Calculated properties

With hybrid DFT (HSE06), we obtain for SrPtO3 in Cmcm a conventional cell volume of 246.4 Å³, a number of atoms in the cell of 20 and a volume per atom of 12.32 Å³.
With DFT (r2SCAN), we obtain for orthorhombic Sc$_5$In$_3$ in Cmmm a conventional cell volume of 367.7 Å³ and a number of formula units Z of 2.
Calculations on InAs with DFT-PBEsol yield a conventional cell volume (Z = 4) of 225.6 Å³.
Calculations on Pb2MgSn3S6 in C2/m with DFT-PBEsol yield a conventional cell volume (Z = 2) of 568.9 Å³.
Calculations on LuRh$_2$ Laves phase with OFR2 yield a conventional cell volume (Z = 8) of 402.2 Å³.
Calculations on trigonal HfRuIr$_2$Ga$_2$ in P$\bar{3}$m1 with r2SCAN+rVV10 yield a conventional cell volume of 88.14 Å³ and a number of atoms in the cell of 6.
Calculations on monoclinic SrCoRuO$_5$ in C2/c with r2SCAN+U yield a conventional cell volume (32 atoms) of 412.2 Å³.
With DFT (r2SCAN), we obtain for trigonal Pb$_3$Ga$_3$Ge$_2$SbO$_{14}$ in P321 a conventional cell volume of 318.1 Å³ and a number of formula units Z of 1.